First-principles data

[DFT-LDA] CdO [R3m]: frequency of the lowest Γ-point optical mode (negative values denote imaginary frequencies) = 42.26 cm^-1
[SevenNet-l3i5 (machine-learned potential)] rhombohedral In7NSb6 [R3m]: frequency of the lowest Γ-point optical mode (negative values denote imaginary frequencies) = -42.04 cm^-1
[DFT (PBEsol)] rhombohedral Ga3PtTa2 [R-3m]: frequency of the lowest Γ-point optical mode (negative values denote imaginary frequencies) = 22.76 cm^-1
[r2SCAN meta-GGA] trigonal MoBaPO6 [P312] (remark: not the ground state): frequency of the lowest Γ-point optical mode (negative values denote imaginary frequencies) = 94.37 cm^-1
[PET-OMat-S+D3(BJ) (machine-learned potential)] orthorhombic CoAgCl3 [Cmc21]: frequency of the lowest Γ-point optical mode (negative values denote imaginary frequencies) = 14.06 cm^-1
[DFT (PBEsol)] rhombohedral Hg5S3SeTe [R3m]: frequency of the lowest Γ-point optical mode (negative values denote imaginary frequencies) = 15.17 cm^-1
[DFT-LDA] NbRh2Al3 [P4/mmm], +2% biaxial strain in the (001) plane: frequency of the lowest Γ-point optical mode (negative values denote imaginary frequencies) = 112.5 cm^-1
[HSE06 hybrid DFT] tetragonal Zn4NiRh2 [I4/mmm]: frequency of the lowest Γ-point optical mode (negative values denote imaginary frequencies) = 72.12 cm^-1
[N12] Al4P2AsSb [Amm2]: frequency of the lowest Γ-point optical mode (negative values denote imaginary frequencies) = 64.78 cm^-1
[PET-OMAD-S (machine-learned potential)] BaAg2SnS2Se2 [C2]: frequency of the lowest Γ-point optical mode (negative values denote imaginary frequencies) = 37.33 cm^-1
[SevenNet-l3i5 (machine-learned potential)] MnNi5 [Cmmm]: frequency of the lowest Γ-point optical mode (negative values denote imaginary frequencies) = 152.0 cm^-1
[SevenNet-l3i5+D3(BJ) (machine-learned potential)] 1T-platinum(IV) sulfide, biaxially strained by +3% in the (10-10) plane: frequency of the lowest Γ-point optical mode (negative values denote imaginary frequencies) = 229.6 cm^-1
[rev-vdW-DF2] cubic Ni3Ta [Pm-3m]: frequency of the lowest Γ-point optical mode (negative values denote imaginary frequencies) = 137.2 cm^-1
[r2SCAN meta-GGA] triclinic manganese(II) tungstate (MnWO4) [P-1], at the lattice parameters of CuWO4: frequency of the lowest Γ-point optical mode (negative values denote imaginary frequencies) = 86.32 cm^-1
[r2SCAN meta-GGA] MgCd2HgSe4 [Pmm2]: frequency of the lowest Γ-point optical mode (negative values denote imaginary frequencies) = 24.50 cm^-1, orientation-averaged phonon thermal conductivity at 300 K = 1.627 W m-1 K-1, orientation-averaged phonon thermal conductivity at 300 K for isotopically pure material = 1.644 W m-1 K-1
[PET-OMat-S (machine-learned potential)] orthorhombic Al2Cu3Pt3 [Pmmm]: frequency of the lowest Γ-point optical mode (negative values denote imaginary frequencies) = 66.76 cm^-1
[BEEF-vdW] hexagonal AlZrHf [P63/mmc]: frequency of the lowest Γ-point optical mode (negative values denote imaginary frequencies) = 73.86 cm^-1
[r2SCAN meta-GGA] RbAlSi [P63/mmc]: frequency of the lowest Γ-point optical mode (negative values denote imaginary frequencies) = 52.36 cm^-1
[DFT-LDA] cubic Ba4O3 [P-43m]: frequency of the lowest Γ-point optical mode (negative values denote imaginary frequencies) = 76.22 cm^-1
[r2SCAN meta-GGA] tetragonal Ag2GeMoN4 [I-4], at the lattice parameters of Na2GeMoN4: frequency of the lowest Γ-point optical mode (negative values denote imaginary frequencies) = 51.52 cm^-1
[DFT (PBEsol)] orthorhombic Ta3YO9 [Pnma], at the lattice parameters of LaTa3O9: frequency of the lowest Γ-point optical mode (negative values denote imaginary frequencies) = 14.37 cm^-1, mean high-frequency relative permittivity = 5.577, polarization-averaged long-wavelength refractive index = 2.362
[DFT (PBEsol)] tetragonal Zn2CdMg2Se5 [I-4m2], at the lattice parameters of Mg2CdZn2S5: frequency of the lowest Γ-point optical mode (negative values denote imaginary frequencies) = -30.38 cm^-1, mean high-frequency relative permittivity = 6.163, polarization-averaged long-wavelength refractive index = 2.483, optical birefringence (extraordinary minus ordinary) = -0.022
[SG4] tetragonal HfCdN2 [I41/amd]: frequency of the lowest Γ-point optical mode (negative values denote imaginary frequencies) = -43.79 cm^-1
[SevenNet-0 (machine-learned potential)] monoclinic SnBaAs [P21/m]: frequency of the lowest Γ-point optical mode (negative values denote imaginary frequencies) = 33.34 cm^-1
[BEEF-vdW] tetragonal SnAg2Mg [P4/mmm]: frequency of the lowest Γ-point optical mode (negative values denote imaginary frequencies) = 68.05 cm^-1
[r2SCAN meta-GGA] tetragonal NiZr2Hf [P4/mmm], at the lattice parameters of HfZr2Pd: frequency of the lowest Γ-point optical mode (negative values denote imaginary frequencies) = 92.13 cm^-1
[SevenNet-0 (machine-learned potential)] cubic TiZn6O8 [Fm-3m]: frequency of the lowest Γ-point optical mode (negative values denote imaginary frequencies) = 52.13 cm^-1
[HSE06 hybrid DFT] cubic Cu5Nb [F-43m], at 6 GPa: frequency of the lowest Γ-point optical mode (negative values denote imaginary frequencies) = 80.13 cm^-1
[SevenNet-0 (machine-learned potential)] tetragonal NiRu2Y3 [P4/mmm], under biaxial strain of +2% in the (110) plane, other dimensions fixed: frequency of the lowest Γ-point optical mode (negative values denote imaginary frequencies) = 51.79 cm^-1
[HSE06 hybrid DFT] Sr4CaZn [P4/mmm]: frequency of the lowest Γ-point optical mode (negative values denote imaginary frequencies) = 38.31 cm^-1
[r2SCAN meta-GGA] monoclinic Sn3Pb3Se2Te4 [C2/m], biaxially strained by -1.5% in the (010) plane: frequency of the lowest Γ-point optical mode (negative values denote imaginary frequencies) = -44.00 cm^-1
[SevenNet-0 (machine-learned potential)] Y3Zn2Ga [P-3m1]: frequency of the lowest Γ-point optical mode (negative values denote imaginary frequencies) = 74.86 cm^-1